When Y₃O₄Br (Cmcm, orthorhombic) is calculated with HSE06, the calculated band gap E_g is 5.78 eV.
We ran r2SCAN on ScCoNiSi₂ (I4̄m2, tetragonal) and found that its calculated band gap E_g is 0.00 eV.
When CsRb₂AlAs₂ (Ibam, orthorhombic) is calculated with HSE06, the calculated band gap E_g is 1.01 eV.
When Na₄H₂O (Pbam, orthorhombic) is calculated with HSE06, the calculated band gap E_g is 3.51 eV.
When Mg2RhH5 (P4/nmm) is calculated with r2SCAN, the calculated band gap E_g is 0.73 eV.
We ran r2SCAN on Pt7BiSb2 (I4/mmm) and found that its calculated band gap E_g is 0.00 eV.
We ran r²SCAN+rVV10 on BaH₂S₈ (P1̄, triclinic) and found that its calculated band gap E_g is 2.17 eV.
When the (100) surface of FrCuO (Cmcm) (9.1 Å film) is calculated with HISS+SOC, the calculated band gap E_g is 1.91 eV.
We ran AM05 on LuNi2Sb (P63/mmc) and found that its calculated band gap E_g is 0.00 eV.
We ran DD-PBE0 on ordered Sc₀.₅Al₀.₅N (P3m1, trigonal) (-2.25% uniaxial strain along [11-20], other dimensions held) and found that its calculated band gap E_g is 4.46 eV.
We ran HISS on Cu2CoSn (F-43m) (on the lattice of Au2CoSn) and found that its calculated band gap E_g is 0.00 eV.
When Zr₂IrAl (P2₁/m, monoclinic) is calculated with r2SCAN, the calculated band gap E_g is 0.00 eV.
We ran HSE06 on Ca₂ScBiO₆ (Fm3̄m, cubic) and found that its calculated band gap E_g is 4.18 eV.
We ran PBEsol+DMFT on MgSc₂TiO (P4/mmm, tetragonal) and found that its calculated band gap E_g is 0.00 eV.
When Hf₂Ti₃NbN₆ (P6̄m2, hexagonal) is calculated with PBEsol, the calculated band gap E_g is 0.00 eV.
We ran GW (G₀W₀@HSE06) on Li₂MgZrSe₄ (P2/m, monoclinic) and found that its calculated band gap E_g is 1.68 eV.